Computed values

CaCrO4 in Imma was studied in DFT-PBEsol, where its cell volume V equals 331.6 Å³, its number of formula units Z equals 4 and its volume per atom equals 13.82 Å³. Ba$_{3}$Pd$_{4}$As$_{4}$ in C2/m was studied in DFT-r2SCAN, where its conventional cell volume equals 520.5 Å³, its number of atoms in the cell equals 22 and its volume per atom equals 23.66 Å³. Within DFT-r2SCAN, Hf4PdPt3Ge4 in P-43m is found to have a unit cell volume (12 atoms) of 230.2 Å³ and a volume per atom of 19.18 Å³. ZnHfF6 in R-3 was studied in DFT-PBEsol, where its cell volume V (hexagonal axes) equals 382.3 Å³ and its number of atoms in the cell equals 24. TiHf in R$\bar{3}$m was studied in DFT-PBEsol, where its unit cell volume (hexagonal axes) equals 115.5 Å³ and its number of formula units Z equals 3. Within r2SCAN+rVV10, GeCF in P$\bar{3}$m1 is found to have a unit-cell volume of 77.10 Å³, a number of atoms in the cell of 6 and a volume per atom of 12.85 Å³. ReRh in Pmma was studied in DFT-r2SCAN, where its cell volume equals 56.08 Å³ and its number of formula units Z equals 2. Within PBE+D3(BJ), CaAg in Cmcm is found to have a unit cell volume (8 atoms) of 206.0 Å³.